Simulation summary

| Crystal | Space group | Case | Functional | Band gap of the bands used, in HSE06 with spin-orbit coupling, negative for an overlap [eV] |
|---|---|---|---|---|
| LiAuGa2Te4 | I-42m, #121 | temperature: 600, bands: hse06, doping: 19 | r2SCAN's bands fitted to HSE06's (with spin-orbit coupling) | 0.73 |